We ran PET-OMAD-S (machine-learned potential) on Sn5Si2C in P3m1 (at 2 GPa) and found that its volume is 25 Å³ per atom.

When tetragonal Sr2Ca2Sb2O in #139 is calculated with HSE06, the computed direct gap E_g^dir is 1.54 eV.

We ran r2SCAN on tetragonal K8ZnTl10 in #126 and found that its K 3p electron count per atom (filled states) is 6.0, its DOS-weighted average of E − E_VBM over occupied K 3p states is -15.48 eV, its Zn 3d electron count per atom (filled states) is 9.9, its DOS-weighted average of E − E_VBM over occupied Zn 3d states is -7.29 eV, its Tl 6s electron count per atom (filled states) is 1.6 and its DOS-weighted average of E − E_VBM over occupied Tl 6s states is -5.70 eV.

When FeCo2 in P-3m1 is calculated with r2SCAN, the average Fe Bader charge is 0.26 e and the average Co Bader charge is -0.13 e.

When cubic BZO is calculated with B3LYP, the formation energy per atom is -3.6 eV/atom. Experiment gives it a formation enthalpy of -1769 kJ/mol (cubic, 298 K).

We ran r2SCAN+U shifted to the HSE06 gap on SrCuNiF6 in C2 and found that its direct optical absorption onset E_onset at 1 μm⁻¹ is 5.38 eV, its computed absorption onset energy minus bandgap is 0.81 eV, its direct optical absorption onset E_onset at 10 μm⁻¹ is 7.59 eV, its absorption coefficient at 589 nm from direct transitions is 0.00 per μm and its ideal solar cell efficiency for a 0.5 μm thick absorber with direct absorption only is 0.0 %.

We ran r2SCAN+rVV10 with HSE06 band edges on the Fm-3m Ar (100)/Fm-3m CaSe (100) interface and found that its barrier height for holes going from Ar to CaSe is -5.95 eV and its barrier height for electrons going from CaSe to Ar is 1.61 eV.

When fluorine substituting for oxygen in monoclinic Sr3MoO6 in #14 (4e site (0.4, 0.24, 0.06)) is calculated with r2SCAN with HSE06 band edges (remark: further charges may be stable), the emission bandwidth at room temperature for hole capture by a center of charge 0 is 0.66 eV.